Computed values

[PET-OMAD-S (machine-learned potential)] HgAg2SiTe4 (I-42m): unit cell volume (16 atoms) = 492.9 Å³